Simulation summary

ordered In0.5Al0.5P (No. 31) by r2SCAN+D3(BJ)+SOC → volume of the conventional unit cell 181.2 Å³, number of atoms in the cell 8, volume per atom 22.65 Å³
ZnRhTe (F-43m) by r2SCAN meta-GGA → volume of the conventional unit cell (12 atoms) 230.5 Å³, volume per atom 19.21 Å³
Zr2SeS (No. 7) by SevenNet-0+D3(BJ) (machine-learned potential) → volume of the conventional unit cell 149.1 Å³, number of formula units Z 2
Sr2Pd5P2 (P4/mmm) by r2SCAN meta-GGA → volume of the conventional unit cell (Z = 1) 161.5 Å³